Calculated properties

CsAs4F13 in I-4, no. 82; r2SCAN meta-GGA; maximum piezoelectric energy-harvesting figure of merit (FOM) 3.7 GPa